Calculated properties

- FeCo2PdN (P4/mmm): MACE-MPA-0 (machine-learned potential) lowest zone-center optical phonon frequency (negative if imaginary) 86.32 cm⁻¹
- LuScCu2O2S2 (P4mm): MACE-MPA-0 (machine-learned potential) lowest zone-center optical phonon frequency (negative if imaginary) 15.08 cm⁻¹
- Ga2Al2BAs5 (R3m), +0.5% (10-10) biaxial strain: r2SCAN lowest zone-center optical phonon frequency (negative if imaginary) 47.99 cm⁻¹
- ZnSnO3 (Amm2): SevenNet-0 (machine-learned potential) lowest zone-center optical phonon frequency (negative if imaginary) 35.89 cm⁻¹
- Sn2PtS3Se3 (P3m1), under uniaxial strain of -1.2% in the [0001] direction: r²SCAN+D3(BJ) lowest zone-center optical phonon frequency (negative if imaginary) 22.06 cm⁻¹
- As4SiS8 (F-43m): r²SCAN+D4 lowest zone-center optical phonon frequency (negative if imaginary) 48.79 cm⁻¹, ε_∞ (isotropic average) 10.14, orientationally averaged refractive index in the long-wavelength limit 3.184, optical birefringence (extraordinary minus ordinary) 0.000
- chalcopyrite CdSnP2 (I-42d), +1.5% shear strain between [110] and [001]: r2SCAN lowest zone-center optical phonon frequency (negative if imaginary) 59.76 cm⁻¹
- Ti4AuC2As (P-6m2): PET-OMat-S (machine-learned potential) lowest zone-center optical phonon frequency (negative if imaginary) 72.00 cm⁻¹
- VRh (Pmma), with the lattice vectors of CrRh: HSE06 lowest zone-center optical phonon frequency (negative if imaginary) -89.33 cm⁻¹
- Mo4AlC2As (P-6m2): MACE-MPA-0 (machine-learned potential) lowest zone-center optical phonon frequency (negative if imaginary) 66.02 cm⁻¹
- Ag5Al (P4/mmm), -0.75% uniaxial strain along [100]: EAM (force field) lowest zone-center optical phonon frequency (negative if imaginary) 50.88 cm⁻¹
- wolframite-type GaTaO4 (P2/c), (001) biaxial strain, ε_∥ = +2.4%, ε_⊥ = 0: B3LYP lowest zone-center optical phonon frequency (negative if imaginary) 100.6 cm⁻¹